First-principles data

- Ge1 Hf4 Si3 (Pmm2): r2SCAN cell volume 161.8 Å³, number of formula units Z 1
- ZrAuGa (P-6m2): r2SCAN cell volume 111.0 Å³, number of atoms in the cell 6
- Ge2Si3C3Sn2 (R3m): MACE-MPA-0 (machine-learned potential) cell volume (hexagonal axes, 30 atoms) 497.5 Å³, volume per atom 16.58 Å³
- C7 Ge4 Si1 (Cm): PET-MAD-S 1.6 (machine-learned potential) cell volume 289.4 Å³, number of atoms in the cell 24
- W2ZrMoS8 (P3m1): GFN1-xTB (tight binding) (remark: doubtful: it relaxed to a cell whose proportions differ from the given one's by over 8%) cell volume (Z = 1) 218.2 Å³
- BaMn2Sb2 (P-3m1): r2SCAN cell volume 151.8 Å³, number of formula units Z 1
- C1 Cl2 Sc2 (R3̄m): r2SCAN+rVV10 cell volume (hexagonal axes, Z = 3) 269.7 Å³, volume per atom 17.98 Å³
- FeAlO₃ (iron aluminum oxide) (C2/m): r2SCAN+U cell volume 794.4 Å³, number of atoms in the cell 80, volume per atom 9.930 Å³